r2SCAN with spin–orbit coupling run on orthorhombic SrRh₂Ga₂ (Fddd, #70), holes (remark: The undoped crystal's own electrons and holes change the coefficient by 10 μV/K or more up to 10¹⁹ per cm³ at 300 K, up to 10²⁰ at 600 K and up to 10²¹ at 900 K, and the second set's often at heavier doping and lower temperature too. Those values, of which some even have their sign reversed, hang on the gap, and on giving electrons and holes the same relaxation time. HSE06 gives these bands a gap of 0.05 eV) finished: thermopower S with 1e+18 carriers/cm³ at 300 K = -61 μV/K, thermopower S with 1e+19 carriers/cm³ at 300 K = 57 μV/K, thermopower S with 1e+20 carriers/cm³ at 300 K = 131 μV/K, thermopower S with 1e+21 carriers/cm³ at 300 K = 66 μV/K
HSE06 run on rhombohedral CsNa₂SbCl₆ (R3, #146) finished: calculated Eg (direct) = 4.57 eV, calculated energy gap including spin-orbit interaction = 4.24 eV, calculated direct band gap with SOC = 4.29 eV
PBEsol run on Fe2Co2PtNi (P-3m1) finished: net magnetic moment μ = 1.61 μ_B/atom
HSE06 run on monoclinic Cu₂MgSiTeSe₃ (Cm, #8) finished: calculated electronic band gap = 1.79 eV